According to DFT-PBE, matlockite-type BaFBr in P4/nmm has a unit cell volume (6 atoms) of 158.5 Å³. According to PET-MAD-S 1.6 (machine-learned potential), Al1 Se4 V1 in C2, #5 has a unit-cell volume (12 atoms) of 326.3 Å³ and a volume per atom of 27.19 Å³. According to AM05, Ba2 H1 P1 Pd1 in P2_1/m, #11 has a unit-cell volume (10 atoms) of 251.3 Å³ and a volume per atom of 25.13 Å³. At the DFT-r2SCAN level, Bi1 Hf2 in I4/mmm, #139 shows a cell volume of 282.8 Å³ and a number of formula units Z of 4. At the DFT-r2SCAN level, Ba1 Cu2 In1 in R3m, #160 shows a unit cell volume (hexagonal axes, 12 atoms) of 302.2 Å³. According to DFT-HSE06, As2 Ba1 O6 in P6_3/mcm, #193 has a volume of the unit cell (18 atoms) of 241.2 Å³ and a volume per atom of 13.40 Å³. At the r2SCAN+rVV10 level, ZnInAsTe in Pmn21 shows a volume of the conventional unit cell (8 atoms) of 225.0 Å³. According to DFT-PBEsol, Co1 Cu1 in P2/m, #10 has a conventional cell volume (Z = 3) of 65.17 Å³. At the r2SCAN+rVV10 level, Br6 Cs1 Re1 in C2/c, #15 shows a cell volume V (Z = 4) of 993.3 Å³. At the DFT-r2SCAN level, F4 Hg1 Rb1 in Cmmm, #65 shows a unit cell volume of 216.2 Å³ and a number of formula units Z of 2. At the PET-OMAD-S (machine-learned potential) level, Al1 C1 Ta1 Ti1 in P6_3mc, #186 shows a volume of the conventional unit cell of 110.6 Å³, a number of atoms in the cell of 8 and a volume per atom of 13.83 Å³. According to r2SCAN+rVV10, Al1 P1 Se4 in I222, #23 has a cell volume V (Z = 2) of 335.2 Å³ and a volume per atom of 27.93 Å³. At the PET-MAD-S 1.6 (machine-learned potential) level, In4 P3 Sb1 in R3m, #160 shows a volume of the unit cell (hexagonal axes) of 667.4 Å³, a number of atoms in the cell of 24 and a volume per atom of 27.81 Å³. At the Stillinger-Weber (force field) level, Te1 Zn1 in P6_3mc, #186 shows a volume of the conventional unit cell (12 atoms) of 340.6 Å³. At the r2SCAN+rVV10 level, Br6 Na1 Pr2 in P-3, #147 shows a unit-cell volume of 250.9 Å³ and a number of formula units Z of 1. According to DFT-r2SCAN, C3 Ta4 in R3m, #160 has a unit cell volume (hexagonal axes) of 258.1 Å³, a number of formula units Z of 3 and a volume per atom of 12.29 Å³.